cubic Na$_3$Sb / PBEsol / unit cell volume (Z = 4): 415.0 Å³
AlCoNiCu in Pmmm / r²SCAN / unit cell volume (4 atoms): 45.16 Å³ / volume per atom: 11.29 Å³
InGaS2 in R3m / PET-OMAD-S+D3(BJ) (machine-learned potential) / unit cell volume (hexagonal axes): 265.9 Å³ / number of formula units Z: 3
Mo$_2$SbTe$_3$ in P-3m1 / rev-vdW-DF2 / unit cell volume (Z = 2): 286.7 Å³ / volume per atom: 23.89 Å³